Computed values

Calculations on AuBaSb2 in Cmcm with r²SCAN+rVV10 yield an optical reflectivity R at 450 nm of 42 %, an optical reflectivity R at 550 nm of 43 %, an optical reflectivity R at 633 nm of 44 % and an optical reflectivity R at 650 nm of 44 %.

With DFT (r2SCAN), we obtain for BaLiO5Pu in C2/c a Pu spin moment magnitude (with SOC) of 1.00 μ_B.

Calculations on free carriers (electrons) in hexagonal TeZn in P63mc with r²SCAN+SOC yield a thermopower S with 1e+18 carriers/cm³ at 600 K of -392 μV K⁻¹, a thermopower S with 1e+19 carriers/cm³ at 600 K of -230 μV K⁻¹, a thermopower S with 1e+20 carriers/cm³ at 600 K of -146 μV K⁻¹ and a thermopower S with 1e+21 carriers/cm³ at 600 K of -96 μV K⁻¹.

As measured, unstrained AlP (F-43m) has a smallest direct gap of 3.62 eV. Calculations on zinc-blende AlP in F-43m (-0.8% biaxial strain in the (111) plane) with hybrid DFT (HSE06) yield a theoretical minimum direct band gap of 4.249 eV.

With r²SCAN with HSE06's shift, we obtain for glassy Si:H (46 at.% H, mass density 1.704 g cm⁻³) (remark: a learned potential made the glass; this method failed a lab check: refractive index) a refractive index n at λ = 633 nm of 2.842.

With DFT (LDA), we obtain for a (101) slab of CoIn2 in I4/mcm (8.4-Å-thick slab) a vacuum work function of 4.56 eV.

Calculations on a (001) slab of FeNi3 in C2/m (half a plane of Ni termination above Ni and Fe) with DFT (r2SCAN) yield a vacuum work function of 4.67 eV.

Calculations on O4SbSc in P21/c with mTASK yield a harmonic average of the effective mass of holes over crystal directions of 1.852 m₀.